Simulation summary

## tetragonal vanadium ruthenium arsenide (VRuAs) (P4/nmm)
DFT-r2SCAN results
unit cell volume: 89.40 Å³
number of atoms in the cell: 6

## monoclinic Cu2ZnGeS2Te2 (C2)
DFT-PBEsol results
unit cell volume: 352.4 Å³
number of formula units Z: 2

## Ta3W2Os (Cmmm)
DFT-r2SCAN results
unit cell volume (Z = 4): 396.0 Å³
volume per atom: 16.50 Å³

## stannite Cu2ZnGeTe4
DFT-r2SCAN results
unit cell volume (Z = 2): 435.2 Å³
volume per atom: 27.20 Å³